wolframite-type MgMoO4 [P2/c], Nb on Mo's site
functional: r²SCAN with HSE06 band edges
zero phonon line (electron capture at charge 0): 2.79 eV

triclinic PtSi3As2 [P1, triclinic]
functional: r²SCAN
strongest infrared line: 432 cm-1
strongest infrared line's intensity: 151 km/mol
total infrared intensity: 1251 km/mol
highest polar longitudinal frequency: 465 cm-1

orthorhombic RbK2AgO2 [Pnnm, orthorhombic]
functional: HSE
calculated least direct gap: 3.13 eV
calculated band gap with spin-orbit coupling: 3.00 eV

monoclinic NaYCoWO6 [P21, monoclinic]
functional: r²SCAN+U
electrons per atom (filled shells, Y 4d): 1.1
band centre from the valence band top (filled shells, Y 4d): -3.47 eV
electrons per atom (filled shells, Co 3d): 7.2
band centre from the valence band top (filled shells, Co 3d): -2.53 eV
electrons per atom (filled shells, W 5d): 3.0
band centre from the valence band top (filled shells, W 5d): -4.97 eV

orthorhombic Sc3Co2Ge3 [Cmcm, orthorhombic], neutral germanium vacancy (V_Ge), 8f (0, 0.12, 0.04), under germanium-rich growth conditions
functional: r²SCAN
unrelaxed formation energy: 3.22 eV
change of net moment: 1.4 μB

cubic HfNiBi [F-43m, cubic], (110) biaxial strain, ε = -1.5%
functional: GGA-PBEsol
volume: 19.4 Å³/atom

Nb3NiSi3 [C2/m]
functional: r²SCAN, for the best-conducting or the mean polarisation
remark: above a zero of ε1 at 1.47 eV that is too damped to count
energy of the lowest plasmon for the best-conducting or the mean polarisation: 20.56 eV

cubic Lu2NiZn [Fm-3m, cubic]
functional: GGA-PBEsol
remark: without LO-TO splitting
highest zone-center phonon frequency: 158 cm-1

monoclinic TiCo2Se3 [P21/m, monoclinic], neutral selenium vacancy (V_Se) (next to 2 Co and 2 Ti), supercell of 24 atoms
functional: r²SCAN+rVV10
density of states within about 0.4 eV of the Fermi level: 0.424 states/eV per atom
spin polarisation near the Fermi level: -60.43 %
net spin moment of the cell: 13.18 μB
largest spin moment on one atom: 1.908 μB

hexagonal Sc2InTe [P63/mmc, hexagonal], at the lattice parameters of Sc2InSe
functional: GGA-PBEsol
elastic constant C33: 153.3 GPa
elastic constant C44: 77.91 GPa
Poisson's ratio (Hill average): 0.328
longitudinal speed of sound in a polycrystal: 4.999 km/s
transverse speed of sound in a polycrystal: 2.528 km/s
elastic Debye temperature: 301.9 K

ScNi [Pm-3m]
functional: PET-OMat-S (machine-learned potential)
remark: without LO-TO splitting
highest zone-center phonon frequency: 191 cm-1

TlIn2F7 [Immm], (103) surface
functional: r²SCAN+rVV10
surface energy: 0.54 J/m2

Na2AcPuSe4 [P2/m]
functional: r²SCAN+rVV10
volume: 28.2 Å³/atom

a-Nb0.11Te0.89O2.055
functional: r²SCAN with HSE06's shift
remark: a learned potential made the glass
calculated Tauc gap: 3.599 eV
refractive index at 633 nm: 2.195

Sr3Pt2O6 [C2/c]
functional: r²SCAN
calculated least direct gap with spin-orbit coupling: 2.24 eV

Zr4GeC2As, (11-20) film, about 8 Å thick, with Sc for the outermost Zr
functional: GGA-PBEsol
calculated band gap: 0.00 eV

tetragonal Ba2Pd4Ga3Sn [P-4m2, tetragonal]
functional: r²SCAN
states at Fermi level with spin-orbit coupling: 0.50 per eV per atom

Ce5Ru3Al2 [R3]
functional: r²SCAN
resistivity times mean free path along worst axis: 50.2 ×10⁻¹⁶ Ω m²
spin polarisation of current: -34 %

BaRhCuSb2 [P4/nmm]
functional: r²SCAN
states at Fermi level with spin-orbit coupling: 0.59 per eV per atom

R-3c Ga2O3(10-11)/F-43m SiC(110) interface
functional: r²SCAN+rVV10
work of separation: 3.77 J/m²
shortest distance across: 1.65 Å
interface dipole: -0.410 eV

monoclinic MgAg4Al3 [C2/m, monoclinic]
functional: r²SCAN
elastic constant (C44): 38.8 GPa
elastic constant (C55): 37.1 GPa
elastic constant (C66): 58.6 GPa
elastic constant (C15): -6.2 GPa
elastic constant (C25): 4.5 GPa
elastic constant (C35): 9.4 GPa

NbFe4Ir [F-43m]
functional: HSE
calculated band gap: 0.00 eV

monoclinic Ca4Mg[B4O6(OH)6](CO3)2 [C2/m, monoclinic]
functional: r²SCAN+rVV10
electron density of states mass: 1.8 m_e
effective density of conduction states at 300 K: 5.9e+19 per cm³
distance to the next conduction band: 0.70 eV
hole mass: 6.6 m_e
hole density of states mass: 7.5 m_e
effective density of valence states at 300 K: 5.1e+20 per cm³

monoclinic CaHgI4 [P2/m, monoclinic]
functional: r²SCAN+SOC
valence spin splitting: 0.00 meV
valence spin splitting coefficient α: 0.00 eV Å
conduction spin splitting: 0.00 meV
conduction spin splitting coefficient α: 0.00 eV Å

monoclinic SrC2
functional: r²SCAN
field gradient Vzz (Sr): 2.91 ×10²¹ V/m²
field gradient's asymmetry (Sr): 0.02
quadrupole coupling size (Sr): 21.4 MHz
highest NQR line (Sr): 3.57 MHz
field gradient Vzz (C): -6.91 ×10²¹ V/m²
field gradient's asymmetry (C): 0.01

orthorhombic Nb2VIr [Ama2, orthorhombic]
functional: r²SCAN
resistivity times mean free path along worst axis: 14.4 ×10⁻¹⁶ Ω m²

cubic CaScZnGa [F-43m, cubic]
functional: PET-OMat-S (machine-learned potential)
formation energy: -0.37 eV/atom

monoclinic AgCuTiTe3 [C2/m, monoclinic]
functional: r²SCAN+SOC
valence spin splitting: 0.00 meV
valence spin splitting coefficient α: 0.00 eV Å
conduction spin splitting: 0.00 meV
conduction spin splitting coefficient α: 0.00 eV Å

rhombohedral SrMgPH [R-3m, rhombohedral]
functional: r²SCAN shifted to the HSE06 gap
calculated onset above band gap: 0.76 eV
onset of direct absorption at 10 per μm: 3.15 eV
direct absorption at 589 nm: 0.00 per μm
efficiency of an ideal solar cell 0.5 μm thick by direct absorption: 3.2 %

trigonal MgSc2TaS6 [P-31m, trigonal]
functional: r²SCAN+rVV10
volume: 19.8 Å³/atom

hexagonal Ti5Si3C [P63/mcm, hexagonal]
functional: r²SCAN
bulk modulus: 161 GPa

hexagonal WCoGe [P63mc, hexagonal]
functional: HSE
lowest optical phonon at the zone centre (negative if imaginary): 81.04 cm⁻¹